First-principles data

With PBE0, we obtain for NbPt3 (space group #11) a unit cell volume of 247.7 Å³ and a number of formula units Z of 4.